Simulation summary

r2SCAN+rVV10 predicts that La6Ir2AuTe3 in C2/m has an electrons per atom (filled shells, Au 5d) of 9.6, a band centre from the Fermi level (filled shells, Au 5d) of -5.21 eV, an electrons per atom (filled shells, Te 5s) of 1.6, a band centre from the Fermi level (filled shells, Te 5s) of -11.38 eV, an electrons per atom (filled shells, Te 5p) of 4.5 and a band centre from the Fermi level (filled shells, Te 5p) of -3.03 eV. r2SCAN predicts that tetragonal Ca-Ni-Pt-Sn compound Ca2Ni3PtSn4 in P-4m2 has a width of hyperbolic range of 0.00 eV and a mean interband ε2 from 800 to 2500 nm of 38. vdW-DF-cx predicts that tetragonal Mn-Pt-Au compound MnPt9Au2 in P4/mmm (remark: doubtful: it includes the strain energy of another functional's geometry) has a formation energy of -0.1 eV/atom. PBEsol predicts that orthorhombic HfRhSi2 (hafnium rhodium silicide) in Pmn21 has a volume of 15 Å³/atom. r2SCAN+rVV10 gives tetragonal NaAgThBr6 (sodium silver thorium bromide) in P42nm a formation energy of -1.6 eV/atom. a dielectric-dependent hybrid + spin-orbit coupling gives the PbZr0.25Hf0.75O3/LaSc0.25Lu0.75O3 interface, strained to BaSnO3 (001) (remark: this method failed a lab check: barrier for electrons) an electron barrier from the first layer into the second of 2.559 eV. r2SCAN+U shifted to the HSE06 gap gives orthorhombic holmium manganite a refractive index at long wavelengths of 2.23, an electronic permittivity of 4.96, a refractive index at 589 nm of 2.38, a birefringence at long wavelengths of 0.135, a birefringence at 589 nm of 0.221 and an onset of direct absorption at 1 per μm of 2.70 eV. r2SCAN with HSE06 band edges predicts that a Tb atom occupying a Zn lattice site (Tb_{Zn}) in orthorhombic Zn2BeO3 (zinc beryllium oxide) in Imm2 (remark: 4f levels left out) has a transition level above valence band (+1/0) of 3.52 eV and a transition level below conduction band (+1/0) of 0.06 eV. HSEsol predicts that a (010)-oriented surface of monoclinic In3Al2P5 (indium aluminum phosphide) in Cm (8.1 Å film) has a surface ionization energy of 5.9 eV. HSE06 gives monoclinic C12H16Br2CuN8 in C2/c a calculated least direct gap of 4.00 eV. r2SCAN+U predicts that tetragonal Rb3MnF7 (rubidium manganese fluoride) in P4/mbm has a mean Bader basin volume (Rb) of 25.2 Å³, a mean Bader basin volume (Mn) of 6.1 Å³ and a mean Bader basin volume (F) of 15.1 Å³. r2SCAN gives a (10-10)-oriented surface of hexagonal SmCuSi (samarium copper silicide) in P63/mmc (terminated by half a plane of Sm, with CuSi beneath) a work function of 2.1 eV. r2SCAN gives hexagonal BaRh3B2 (barium rhodium boride) in P6/mmm a colour CIELAB (L*) of 74, a colour CIELAB (a*) of 2, a colour CIELAB (b*) of 7 and a colour CIELAB (C*) of 8. PET-OMat-S (machine-learned potential) predicts that tetragonal Mg-Pt-Au compound Mg2Pt9Au in P4/mmm has a lowest optical phonon at the zone centre (negative if imaginary) of 48.77 cm⁻¹. r2SCAN+rVV10 predicts that tetragonal Ba2SbTe5 in I4mm has a calculated band gap of 0.0 eV. r2SCAN+U gives monoclinic Y2NiRhO6 (yttrium nickel rhodium oxide) in P21/c a log moment slope with log volume of 0.57. HISS predicts that a neutral vacant N site (Va_{N}) in monoclinic GaAl4NAs4 in Cm (50-atom cell) has a calculated gap between filled and empty levels of 0.700 eV, a net spin moment of the cell of 1 μB and a largest spin moment on one atom of 0.053 μB. r2SCAN gives rhombohedral PbScS3 (lead scandium sulfide) in R-3 a net magnetic moment of 0.0 μB/atom. r2SCAN gives amorphous Al2O3 with a crystalline Cr3W metal gate, with 7 O/nm² at the interface (remark: a learned potential made the glass) a work function of the parted electrode of 5.263 eV and a unrelaxed work of separation of 1.518 J/m². r2SCAN+rVV10 predicts that tetragonal MgMnGa4Se8 (magnesium manganese gallium selenide) in P-4 has a Neel temperature of 14 K, a mean field temperature of 22 K, a Curie Weiss temperature of -29 K and a magnon bandwidth of 2.6 meV. r2SCAN gives tetragonal Ca-Pd-Sn compound Ca2Pd5Sn in I4mm a plasma frequency of 2.48 eV, a rms Fermi velocity of 4.05 ×10⁵ m/s, a resistivity times mean free path of 36.7 ×10⁻¹⁶ Ω m², a lowest plasma frequency of 1.57 eV, a highest plasma frequency of 2.83 eV and a resistivity times mean free path along best axis of 27.3 ×10⁻¹⁶ Ω m². r2SCAN gives tetragonal CeZnGeO(103) in P4/nmm a work function of 3.9 eV. r2SCAN + spin-orbit coupling gives n-type carriers in orthorhombic SrO2 (strontium peroxide) in Pnma a highest power factor over relaxation time (300 K) of 16 ×10¹⁰ W/(m K² s), a highest power factor over relaxation time (600 K) of 43 ×10¹⁰ W/(m K² s) and a highest power factor over relaxation time (900 K) of 69 ×10¹⁰ W/(m K² s). HSE06 + spin-orbit coupling predicts that tetragonal Ca4AsNSe in I4mm has a undoped conductivity over relaxation time (a, 900 K) of 0.00010 ×10¹⁸ per Ω m s and a undoped conductivity over relaxation time (c, 900 K) of 4e-05 ×10¹⁸ per Ω m s. r2SCAN predicts that VPdGa2 in P4/mmm has an interband ε2 (0.5 eV) of 31, an interband ε2 (0.75 eV) of 33, an interband ε2 (1 eV) of 34, an interband ε2 (1.25 eV) of 26, an interband ε2 (1.5 eV) of 28 and an interband ε2 (2 eV) of 27. r2SCAN predicts that LaCuZnP2 in P3m1 (at 600 K) has a median speed (heat carriers along the best direction) of 1.9 km/s and a median lifetime (heat carriers along the best direction) of 5.0 ps. r2SCAN gives tetragonal Nb5Ge2P in I4/mcm a bulk modulus of 195 GPa. r2SCAN gives orthorhombic Y-Cu-Zn compound Y2Cu4Zn5 in Immm an absorption of a small sphere in water (400 to 700 nm) of 26 μm²/μm³ and an absorption of a small sphere in water (700 to 1350 nm) of 3.8 μm²/μm³. r2SCAN predicts that tetragonal Mg3Rh4As (magnesium rhodium arsenide) in I4/mmm has a mean Bader basin volume (Mg) of 5.0 Å³, a mean Bader basin volume (Rh) of 21.0 Å³ and a mean Bader basin volume (As) of 15.1 Å³. r2SCAN+rVV10 predicts that monoclinic C6H11Cl13N2Zn6 in C2 has an energy above hull of 89 meV/atom, a cohesive energy of 3.65 eV/atom and a density of 2.53 g/cm³. r2SCAN+rVV10 gives a film of orthorhombic CaSc2O4(100) on hexagonal MoTe2(0001) a work of separation of 0.37 J/m², a shortest distance across of 3.16 Å and an interface dipole of -0.18 eV. r2SCAN+rVV10 with HSE06 band edges predicts that interstitial S in Sb2S3 in C2/m has a transition level above valence band (+2/0) of 0.41 eV, a transition level below conduction band (+2/0) of 1.20 eV, a transition level above valence band (0/-2) of 1.03 eV and a transition level below conduction band (0/-2) of 0.58 eV.